At the r2SCAN with HSE06 band edges level, Cu on Si's site in 3C-SiC (F-43m) shows an emission width at 300 K (hole capture at charge -1) of 0.33 eV.